According to r²SCAN, Ge on the Si site (site 2 of 2) in Ti₅Si₄ (P4₁2₁2) (1 in every 16 substituted) has a cell length a of 6.695 angstrom, a c-axis length of 12.16 angstrom, an average bond length at the dopant site (9 nearest neighbors) of 2.668 angstrom and a relative change in mean atomic volume of 0.369 %.

According to r2SCANh, of the electrons alone, at long wavelengths, TiPoO4 (P2/c) has a double refraction of 0.167 and a refr. index of 2.578.

At the r²SCAN level, antiperovskite TlTi₃N shows an E_form of -0.87 eV per atom.

According to r2SCAN+rVV10 with HSE06 band edges, a Pnnm FeP₂(001)/P6₃/mmc MoSe₂(0001) junction has a hole barrier from FeP₂ into MoSe₂ of -0.156 eV and an electron barrier from MoSe₂ into FeP₂ of 0.0573 eV.